Computed values

compound & symmetry & case & functional & remark & result \\
\hline
Ag2HgSiTe3S & Cm & - & Boltzmann equation in r²SCAN+rVV10 & - & mode-averaged phonon linewidth normalized by frequency at 300 K in r2SCAN with van der Waals corrections 8.3 % \\
Fm-3m lead telluride (111) on R-3m bismuth selenide (0001) & - & - & r²SCAN+rVV10 & - & work of separation per unit area 0.24 J m-2; shortest interfacial contact distance 3.15 Å \\
coesite (SiO2) & C2/c & interstitial Cu, in the growth that favours it most & r²SCAN with HSE06 band edges & further charges may be stable & formation energy in the +2 charge state with the Fermi level at the valence band maximum -2.03 eV; formation energy in the +1 charge state with the Fermi level at the valence band maximum -0.61 eV; formation energy in the 0 charge state with the Fermi level at the valence band maximum 5.27 eV; formation energy in the -1 charge state with the Fermi level at the valence band maximum 11.16 eV \\
SeOCl2 & P2_1/c & - & r²SCAN+rVV10 & - & average volume per atom 23 Å3/atom \\
Hf2ZrN4 & Cmcm & - & HSE06 & - & HSE06 maximum zone-center phonon frequency without the non-analytical term correction 728 cm^-1; IR intensity of the strongest mode (HSE06) 6662 km/mol per formula unit; total IR intensity per unit volume (HSE06) 197.78 km/mol per Å³; HSE06 IR intensity ratio I_max/ΣI 40 %; ν (strongest IR line, HSE06) 281 cm^-1 \\
SrCa4O5 & C2/m & self-trapped hole polaron & r2SCAN & - & self-trapping energy EST 0.26 eV; energy level above the valence band maximum 1.01 eV; distortion energy E_dist 0.75 eV \\
P2_1/c molybdenum dioxide (10-1) on Cc Cu2SiS3(010) & - & - & r²SCAN+rVV10 & this method failed a lab check: work of separation & work of separation per unit area 1.64 J m-2 \\
Pt3Ga5Si & C2/c & - & r2SCAN & - & Pt 5d PDOS at EF (states/eV/Pt atom) 0.22; Ga 4s PDOS at EF (states/eV/Ga atom) 0.076; Ga 4p PDOS at EF (states/eV/Ga atom) 0.32; Si 3p PDOS at EF (states/eV/Si atom) 0.37 \\